Zr2RhGa3 (Cm) was studied in r2SCAN, where its 44 component of the elastic stiffness tensor in Voigt notation equals 62.2 GPa, its 55 component of the elastic stiffness tensor in Voigt notation equals 54.4 GPa, its 66 component of the elastic stiffness tensor in Voigt notation equals 66.2 GPa, its 15 component of the elastic stiffness tensor in Voigt notation equals 2.5 GPa, its 25 component of the elastic stiffness tensor in Voigt notation equals 12.4 GPa and its 35 component of the elastic stiffness tensor in Voigt notation equals 16.2 GPa.
Ru2P (Pnma) was studied in r2SCAN, where its 11 component of the elastic stiffness tensor in Voigt notation equals 412 GPa, its 12 component of the elastic stiffness tensor in Voigt notation equals 179 GPa, its 13 component of the elastic stiffness tensor in Voigt notation equals 246 GPa, its 22 component of the elastic stiffness tensor in Voigt notation equals 386 GPa, its 23 component of the elastic stiffness tensor in Voigt notation equals 163 GPa and its 33 component of the elastic stiffness tensor in Voigt notation equals 339 GPa.
Mg5Al7O16 (P2/m) was studied in r2SCAN, where its 11 component of the elastic stiffness tensor in Voigt notation equals 320 GPa, its 12 component of the elastic stiffness tensor in Voigt notation equals 85.1 GPa, its 13 component of the elastic stiffness tensor in Voigt notation equals 154 GPa, its 22 component of the elastic stiffness tensor in Voigt notation equals 329 GPa, its 23 component of the elastic stiffness tensor in Voigt notation equals 149 GPa and its 33 component of the elastic stiffness tensor in Voigt notation equals 268 GPa.
ScZr5 (Cm) was studied in r2SCAN, where its 11 component of the elastic stiffness tensor in Voigt notation equals 149 GPa, its 12 component of the elastic stiffness tensor in Voigt notation equals 54.4 GPa, its 13 component of the elastic stiffness tensor in Voigt notation equals 63.3 GPa, its 22 component of the elastic stiffness tensor in Voigt notation equals 155 GPa, its 23 component of the elastic stiffness tensor in Voigt notation equals 52.8 GPa and its 33 component of the elastic stiffness tensor in Voigt notation equals 148 GPa.
Ba3As2O (Pbam) was studied in r2SCAN+rVV10, where its 11 component of the elastic stiffness tensor in Voigt notation equals 65.4 GPa, its 12 component of the elastic stiffness tensor in Voigt notation equals 19.6 GPa, its 13 component of the elastic stiffness tensor in Voigt notation equals 32.3 GPa, its 22 component of the elastic stiffness tensor in Voigt notation equals 56.6 GPa, its 23 component of the elastic stiffness tensor in Voigt notation equals 31.7 GPa and its 33 component of the elastic stiffness tensor in Voigt notation equals 90.1 GPa.
La3PdSi2 (Pnma) was studied in r2SCAN, where its 44 component of the elastic stiffness tensor in Voigt notation equals 39.1 GPa, its 55 component of the elastic stiffness tensor in Voigt notation equals 28.2 GPa and its 66 component of the elastic stiffness tensor in Voigt notation equals 34.0 GPa.
TaGaAl2 (I4/mmm) was studied in r2SCAN, where its 11 component of the elastic stiffness tensor in Voigt notation equals 270 GPa, its 12 component of the elastic stiffness tensor in Voigt notation equals 117 GPa, its 13 component of the elastic stiffness tensor in Voigt notation equals 57.2 GPa, its 33 component of the elastic stiffness tensor in Voigt notation equals 306 GPa, its 44 component of the elastic stiffness tensor in Voigt notation equals 106 GPa and its 66 component of the elastic stiffness tensor in Voigt notation equals 151 GPa.
C11H18N2O2 (P-1) was studied in r2SCAN+rVV10, where its 11 component of the elastic stiffness tensor in Voigt notation equals 17.8 GPa, its 12 component of the elastic stiffness tensor in Voigt notation equals 8.7 GPa, its 13 component of the elastic stiffness tensor in Voigt notation equals 9.3 GPa, its 22 component of the elastic stiffness tensor in Voigt notation equals 30.3 GPa, its 23 component of the elastic stiffness tensor in Voigt notation equals 2.7 GPa and its 33 component of the elastic stiffness tensor in Voigt notation equals 22.5 GPa.
LaAgOSe (P4/nmm) was studied in r2SCAN, where its 11 component of the elastic stiffness tensor in Voigt notation equals 146 GPa, its 12 component of the elastic stiffness tensor in Voigt notation equals 53.2 GPa, its 13 component of the elastic stiffness tensor in Voigt notation equals 50.4 GPa, its 33 component of the elastic stiffness tensor in Voigt notation equals 87.8 GPa, its 44 component of the elastic stiffness tensor in Voigt notation equals 32.3 GPa and its 66 component of the elastic stiffness tensor in Voigt notation equals 46.7 GPa.
Within r2SCAN, Rb(HF)(H2PO4) (Pna21) is found to have a 11 component of the elastic stiffness tensor in Voigt notation of 48.8 GPa, a 12 component of the elastic stiffness tensor in Voigt notation of 26.9 GPa, a 13 component of the elastic stiffness tensor in Voigt notation of 13.6 GPa, a 22 component of the elastic stiffness tensor in Voigt notation of 41.4 GPa, a 23 component of the elastic stiffness tensor in Voigt notation of 18.7 GPa and a 33 component of the elastic stiffness tensor in Voigt notation of 33.3 GPa.
CuHgSI (Pna21) was studied in r2SCAN+rVV10, where its 11 component of the elastic stiffness tensor in Voigt notation equals 63.3 GPa, its 12 component of the elastic stiffness tensor in Voigt notation equals 34.8 GPa, its 13 component of the elastic stiffness tensor in Voigt notation equals 27.0 GPa, its 22 component of the elastic stiffness tensor in Voigt notation equals 53.1 GPa, its 23 component of the elastic stiffness tensor in Voigt notation equals 28.3 GPa and its 33 component of the elastic stiffness tensor in Voigt notation equals 68.9 GPa.
Au4Ge (Cmmm) was studied in r2SCAN, where its 44 component of the elastic stiffness tensor in Voigt notation equals 29.0 GPa, its 55 component of the elastic stiffness tensor in Voigt notation equals 3.2 GPa and its 66 component of the elastic stiffness tensor in Voigt notation equals 20.2 GPa.
Within r2SCAN, LiZn(CO3)(OH) (Pmn21) is found to have a 44 component of the elastic stiffness tensor in Voigt notation of 23.8 GPa, a 55 component of the elastic stiffness tensor in Voigt notation of 5.6 GPa and a 66 component of the elastic stiffness tensor in Voigt notation of 7.6 GPa.
BaRhAl (Pnma) was studied in r2SCAN, where its 44 component of the elastic stiffness tensor in Voigt notation equals 21.0 GPa, its 55 component of the elastic stiffness tensor in Voigt notation equals 7.9 GPa and its 66 component of the elastic stiffness tensor in Voigt notation equals 17.8 GPa.
Within r2SCAN+U, FeCr2O4 (Cmcm) is found to have a 11 component of the elastic stiffness tensor in Voigt notation of 423 GPa, a 12 component of the elastic stiffness tensor in Voigt notation of 139 GPa, a 13 component of the elastic stiffness tensor in Voigt notation of 107 GPa, a 22 component of the elastic stiffness tensor in Voigt notation of 358 GPa, a 23 component of the elastic stiffness tensor in Voigt notation of 135 GPa and a 33 component of the elastic stiffness tensor in Voigt notation of 351 GPa.
Within r2SCAN, Fe4Ir2AlSi (P-4m2) is found to have a 11 component of the elastic stiffness tensor in Voigt notation of 345 GPa, a 12 component of the elastic stiffness tensor in Voigt notation of 84.9 GPa, a 13 component of the elastic stiffness tensor in Voigt notation of 193 GPa, a 33 component of the elastic stiffness tensor in Voigt notation of 232 GPa, a 44 component of the elastic stiffness tensor in Voigt notation of 130 GPa and a 66 component of the elastic stiffness tensor in Voigt notation of 26.7 GPa.